Calculated properties

Crystal & Symmetry & Functional & Harmonic vibrational heat capacity at T = 298 K using a machine-learning force field (MLFF) [J/(mol K)] \\
\hline
Hf1 O3 Sn1 & Pbam & a learned potential, harmonic, at constant volume, without any electrons' part, on a structure that the potential relaxed and DFT didn't & 102.5 \\
Ge1 Sn2 Sr5 & Ima2 & PET-MAD, harmonic, at constant volume, on a structure that the potential relaxed and DFT didn't & 195.2 \\